r²SCAN gives NiCu in I4_1/amd, tetragonal (remark: doubtful: it includes the strain energy of another functional's geometry) a ΔHf of 0.07 eV atom⁻¹. GGA-PBEsol gives YScIn2N4 in P4mm a ΔHf of -0.89 eV atom⁻¹. r2SCAN+D3(BJ) predicts that a sheet of skippenite (Bi2Se2Te) in R-3m (2 layers) has a cleavage energy Ecl of 0.32 J/m2. HSE06@PBE predicts that Ba3SrO4 in Pm-3m (+4.5% uniaxial strain along [001], other dimensions held) has a theoretical Eg^dir of 3.632 eV. r²SCAN predicts that La2(SO4)3 (lanthanum sulphate) in C222, orthorhombic has a ΔHf of -2.28 eV atom⁻¹. Experimentally, La2(SO4)3 (C2/c) has a formation enthalpy of -942 kcal/mol (298 K, recommended value). GGA-PBEsol predicts that CdZn2Se2Te in P3m1, trigonal has a ΔHf of -0.53 eV atom⁻¹. GGA-PBEsol gives α-quartz germanium(IV) oxide in P3_221, trigonal a theoretical Eg^dir of 3.420 eV. Experimentally, it has a band gap of 6.6 eV (hexagonal, quartz type). r²SCAN predicts that Ag4(PO4)I in P2_1/m, monoclinic has a CBM effective mass of 0.33 m_0. r²SCAN predicts that CoOsTaO6 in P42nm has an energy relative to competing phases of 32 meV/atom. r²SCAN predicts that C15 ThMg2 has a ΔHf of 0.00 eV atom⁻¹. As measured, ThMg2 (phase not stated) has a formation enthalpy of -7.5 kcal/mol, or -0.108 eV/atom (298 K). r²SCAN predicts that Ti5Se4 in I4/m, tetragonal has a solar absorptivity of a planar surface of 47 % and a visible light transmittance of a film 200 nm thick of 0.0 %. DD-r2SCANH with spin-orbit coupling predicts that Cs2O2 (caesium peroxide) in Immm, orthorhombic has an Eg^dir − Eg (DD-r2SCANH) of 0.06 eV.